## V-Pd compound VPd<sub>7</sub> (I4/mmm, tetragonal), -1% uniaxial strain along [110]
r2SCAN meta-GGA results
average transverse strain: 0.319 %

## Cr-Pt-Ni compound CrPt<sub>4</sub>Ni<sub>3</sub> (I4/mmm, tetragonal), -1.2% uniaxial strain along [001]
DFT (PBEsol) results
average transverse strain: 0.412 %